Calculated properties

| Crystal | Space group | Functional | Result |
|---|---|---|---|
| MnFeCo3Ni3 | No. 99 | DFT (PBEsol) | unit cell volume (8 atoms) 84.86 Å³ |
| V4MoMn5 | No. 123 | SevenNet-l3i5 (machine-learned potential) | unit cell volume (10 atoms) 120.7 Å³ |
| In3P2As | No. 5 | r²SCAN+D3(BJ) | unit cell volume 630.4 Å³; number of formula units Z 4 |
| TiTaO4 | C2 | r²SCAN+U | unit cell volume (Z = 4) 316.1 Å³; volume per atom 13.17 Å³ |